Computed values

- Ba2PdBi5 (I4mm): r²SCAN+rVV10 DOS at EF with SOC 0.44 per eV per atom